## tetragonal AlInN2 (space group I-42d, tetragonal), point defect V(Al)
r2SCAN with HSE06 band edges results
zero phonon line (electron capture at charge +2): 1.32 eV
relaxation energy (electron capture at charge +2): 1.07 eV
mean phonon energy (electron capture at charge +2): 46 meV
lower bound on the Huang Rhys factor (electron capture at charge +2): 23.1
classical barrier to nonradiative capture (electron capture at charge +2): 0.01 eV

## monoclinic LuO4Y (space group Cm, monoclinic), point defect N(O), Wyckoff position 2a (0.59, 0, 0.78)
r2SCAN with HSE06 band edges results
remark: further charges may be stable
zero phonon line (electron capture at charge 0): 3.20 eV
relaxation energy (electron capture at charge 0): 1.10 eV
mean phonon energy (electron capture at charge 0): 81 meV
lower bound on the Huang Rhys factor (electron capture at charge 0): 13.6
classical barrier to nonradiative capture (electron capture at charge 0): 1.00 eV
emission peak if radiative (electron capture at charge 0): 2.10 eV

## B-O5Ta2 (space group C2/c, monoclinic), point defect Y(Ta)
r2SCAN with HSE06 band edges results
remark: further charges may be stable
zero phonon line (electron capture at charge -1): 3.51 eV
relaxation energy (electron capture at charge -1): 1.38 eV
mean phonon energy (electron capture at charge -1): 54 meV
lower bound on the Huang Rhys factor (electron capture at charge -1): 25.7
classical barrier to nonradiative capture (electron capture at charge -1): 0.82 eV
emission peak if radiative (electron capture at charge -1): 2.13 eV

## monoclinic C16H12K2O6 (space group P21/c, monoclinic), point defect N(O), Wyckoff position 4e at (0.42, 0.24, 0.42)
r2SCAN+rVV10 with HSE06 band edges results
zero phonon line (hole capture at charge -1): 2.66 eV
relaxation energy (hole capture at charge -1): 0.33 eV
mean phonon energy (hole capture at charge -1): 121 meV
emission peak if radiative (hole capture at charge -1): 2.33 eV
emission width at 300 K (hole capture at charge -1): 0.48 eV

## orthorhombic Ga2S3 (space group Imm2, orthorhombic), point defect P(S), 4d site at (0, 0.33, 0.24)
r2SCAN with HSE06 band edges results
remark: further charges may be stable
zero phonon line (electron capture at charge 0): 2.07 eV
relaxation energy (electron capture at charge 0): 0.34 eV
mean phonon energy (electron capture at charge 0): 30 meV
lower bound on the Huang Rhys factor (electron capture at charge 0): 11.4
classical barrier to nonradiative capture (electron capture at charge 0): 2.18 eV
emission peak if radiative (electron capture at charge 0): 1.73 eV

## orthorhombic B4CaS7 (space group Pmn21, orthorhombic), point defect V(B), 4b position, fractional coordinates 0.25, 0.17, 0.39
r2SCAN with HSE06 band edges results
remark: further charges may be stable
zero phonon line (electron capture at charge -2): 1.90 eV
relaxation energy (electron capture at charge -2): 0.45 eV
mean phonon energy (electron capture at charge -2): 46 meV
lower bound on the Huang Rhys factor (electron capture at charge -2): 9.8
classical barrier to nonradiative capture (electron capture at charge -2): 1.18 eV
emission peak if radiative (electron capture at charge -2): 1.45 eV

## rhombohedral CN2OSr2 (space group R-3m, rhombohedral), point defect N(i)
r2SCAN with HSE06 band edges results
zero phonon line (electron capture at charge 0): 2.74 eV
relaxation energy (electron capture at charge 0): 1.56 eV
mean phonon energy (electron capture at charge 0): 69 meV
classical barrier to nonradiative capture (electron capture at charge 0): 0.22 eV
emission peak if radiative (electron capture at charge 0): 1.18 eV
emission width at 300 K (electron capture at charge 0): 0.83 eV

## rhombohedral BaO3Ti, point defect Ni(Ba)
HSE results
zero phonon line (electron capture at charge +1): 2.70 eV
relaxation energy (electron capture at charge +1): 1.49 eV
mean phonon energy (electron capture at charge +1): 70 meV
lower bound on the Huang Rhys factor (electron capture at charge +1): 21.3
classical barrier to nonradiative capture (electron capture at charge +1): 0.25 eV
emission peak if radiative (electron capture at charge +1): 1.22 eV

## AgInTe2 (space group I-42d), In on Te's site
r2SCAN+rVV10 with HSE06 band edges results
zero phonon line (hole capture at charge 0): 0.50 eV
relaxation energy (hole capture at charge 0): 0.13 eV
mean phonon energy (hole capture at charge 0): 11 meV
lower bound on the Huang Rhys factor (hole capture at charge 0): 12.4
classical barrier to nonradiative capture (hole capture at charge 0): 0.26 eV
emission peak if radiative (hole capture at charge 0): 0.37 eV

## cubic NaPrTe2 (space group Fd-3m, cubic), point defect V(Te)
r2SCAN+rVV10 with HSE06 band edges results
remark: further charges may be stable
zero phonon line (hole capture at charge +1): 1.12 eV
relaxation energy (hole capture at charge +1): 0.48 eV
mean phonon energy (hole capture at charge +1): 14 meV
lower bound on the Huang Rhys factor (hole capture at charge +1): 34.0
classical barrier to nonradiative capture (hole capture at charge +1): 0.21 eV
emission peak if radiative (hole capture at charge +1): 0.64 eV

## SrCa2O3 (space group P-3m1), interstitial O
r2SCAN with HSE06 band edges results
zero phonon line (hole capture at charge -2): 2.83 eV
relaxation energy (hole capture at charge -2): 1.23 eV
mean phonon energy (hole capture at charge -2): 36 meV
lower bound on the Huang Rhys factor (hole capture at charge -2): 34.1
classical barrier to nonradiative capture (hole capture at charge -2): 0.53 eV
emission peak if radiative (hole capture at charge -2): 1.61 eV

## monoclinic Ba2Bi2O5 (space group P21/c, monoclinic), point defect Bi(i)
r2SCAN with HSE06 band edges results
remark: further charges may be stable
zero phonon line (electron capture at charge +2): 1.48 eV
relaxation energy (electron capture at charge +2): 0.73 eV
mean phonon energy (electron capture at charge +2): 38 meV
classical barrier to nonradiative capture (electron capture at charge +2): 0.19 eV
emission peak if radiative (electron capture at charge +2): 0.75 eV
emission width at 300 K (electron capture at charge +2): 0.50 eV